Compound & Space group & Method & Result \\
\hline
TiGeO4 & I-4m2 & AM05 & cell volume (Z = 2) 135.6 Å³ \\
YTiSb & P4/nmm & r²SCAN+SOC & conventional cell volume 139.7 Å³; number of atoms in the cell 6 \\
YLaAl4 & F-43m & AM05 & cell volume 498.2 Å³; number of atoms in the cell 24; volume per atom 20.76 Å³ \\
Cu$_2$GaPSe$_4$ & I$\bar{4}$2m, tetragonal & r²SCAN+rVV10 & unit cell volume (16 atoms) 354.9 Å³; volume per atom 22.18 Å³ \\